## Nb1 Ta1 W4 (Cmmm)
HSE06 results
density of states within about 0.2 eV of the Fermi energy: 0.347 states/eV per atom